crystal, symmetry, theory, remark, highest optical phonon frequency at Γ [cm^-1]
Pd(AsF6)2, P-1, r2SCAN+rVV10, without LO-TO splitting, 766